Calculated properties

Task: estimate the GGA-PBEsol result for trigonal C$_{2}$HfS$_{2}$Sc$_{3}$ (#156).
Answer: volume of the conventional unit cell (Z = 1) 118.1 Å³

Task: estimate the GGA-PBE result for TbCoGa3 (Pm-3m).
Answer: unit cell volume 254.4 Å³ and number of atoms in the cell 15